| Formula | Space group | System | Functional | Remark | Result | observed |
|---|---|---|---|---|---|---|
| ZrScRu2 | P4/mmm, tetragonal | - | PBEsol | - | mean linear thermal expansion coefficient at 300 K 7.367 10⁻⁶/K; mean Grüneisen parameter at 300 K 1.675; heat capacity at constant pressure at 300 K 95.52 J/(mol K); entropy at 298.15 K 122.36 J/(mol K) | - |
| TiNbC2 | P4/mmm, tetragonal | - | PET-OMAD-S (machine-learned potential) | - | mean linear thermal expansion coefficient at 300 K 7.105 10⁻⁶/K; mean Grüneisen parameter at 300 K 1.920; heat capacity at constant pressure at 300 K 72.80 J/(mol K); entropy at 298.15 K 61.20 J/(mol K) | - |
| AlB2 | P6/mmm | - | PET-OMAD-S (machine-learned potential) | - | mean linear thermal expansion coefficient at 300 K 11.82 10⁻⁶/K; mean Grüneisen parameter at 300 K 2.032; heat capacity at constant pressure at 300 K 48.90 J/(mol K); entropy at 298.15 K 36.36 J/(mol K) | heat capacity 43.64 J/(mol K) (AlB2 type), standard entropy 34.73 J/(mol K) (298.15 K) |
| fcc calcium metal (Ca) | Fm-3m, cubic | at a pressure of 1.5 GPa | PBEsol | doubtful: the smearing may have much effect on the result | mean linear thermal expansion coefficient at 300 K 15.28 10⁻⁶/K; mean Grüneisen parameter at 300 K 0.924; heat capacity at constant pressure at 300 K 25.29 J/(mol K) | Ca (Fm-3m) at ambient pressure: linear thermal expansion coefficient 22.3 10⁻⁶/K (273 to 673 K), Grüneisen parameter 1.1; Ca (fcc, Fm-3m) at ambient pressure: heat capacity 26.2 J/(mol K) (298 K) |
| Cu3Au-type PdCu3 | - | - | PBEsol | - | mean linear thermal expansion coefficient at 300 K 12.59 10⁻⁶/K; mean Grüneisen parameter at 300 K 2.064; heat capacity at constant pressure at 300 K 97.40 J/(mol K); entropy at 298.15 K 130.80 J/(mol K) | - |
| AlB2-type zirconium boride (ZrB2) | P6/mmm, hexagonal | - | PBEsol | - | mean linear thermal expansion coefficient at 300 K 4.653 10⁻⁶/K; mean Grüneisen parameter at 300 K 1.330; heat capacity at constant pressure at 300 K 48.18 J/(mol K); entropy at 298.15 K 34.89 J/(mol K) | linear thermal expansion coefficient 6.9 10⁻⁶/K (ceramic, 298 to 1273 K), heat capacity 48.2 J/(mol K) (C32, 298 K), standard entropy 35.9 J/(mol K) (298 K) |
| boron nitride (BN) | F-43m, cubic | - | PBEsol | - | mean linear thermal expansion coefficient at 300 K 1.626 10⁻⁶/K; mean Grüneisen parameter at 300 K 0.825; heat capacity at constant pressure at 300 K 16.232 J/(mol K); entropy at 298.15 K 6.720 J/(mol K) | linear thermal expansion coefficient 4.7 10⁻⁶/K (cubic, 298 to 1173 K), heat capacity 16.6 J/(mol K) (cubic (β)); BN (phase not stated): standard entropy 14.81 J/(mol K) (298.15 K) |
| CsK3F4 | Pm-3m, cubic | - | PET-OMAD-S (machine-learned potential) | - | mean linear thermal expansion coefficient at 300 K 34.18 10⁻⁶/K; mean Grüneisen parameter at 300 K 1.574; heat capacity at constant pressure at 300 K 201.28 J/(mol K); entropy at 298.15 K 322.16 J/(mol K) | - |
| Co2ZrSi2 | Fmmm, orthorhombic | - | PET-OMAD-S (machine-learned potential) | - | mean linear thermal expansion coefficient at 300 K 8.085 10⁻⁶/K; mean Grüneisen parameter at 300 K 1.646; heat capacity at constant pressure at 300 K 107.35 J/(mol K); entropy at 298.15 K 112.30 J/(mol K) | - |
| antifluorite potassium monoxide (K2O) | Fm-3m, cubic | - | PBEsol | - | mean linear thermal expansion coefficient at 300 K 32.32 10⁻⁶/K; mean Grüneisen parameter at 300 K 1.646; heat capacity at constant pressure at 300 K 74.07 J/(mol K); entropy at 298.15 K 102.60 J/(mol K) | heat capacity 74.4 J/(mol K) (298 K), standard entropy 94.14 J/(mol K) (298 K) |
| NbMo3 | Fm-3m, cubic | - | PET-OMAD-S (machine-learned potential) | - | mean linear thermal expansion coefficient at 300 K 5.284 10⁻⁶/K; mean Grüneisen parameter at 300 K 1.518; heat capacity at constant pressure at 300 K 93.40 J/(mol K); entropy at 298.15 K 114.56 J/(mol K) | - |
| NbW | Pm-3m | - | PET-OMAD-S (machine-learned potential) | - | mean linear thermal expansion coefficient at 300 K 6.353 10⁻⁶/K; mean Grüneisen parameter at 300 K 1.739; heat capacity at constant pressure at 300 K 47.70 J/(mol K); entropy at 298.15 K 66.86 J/(mol K) | - |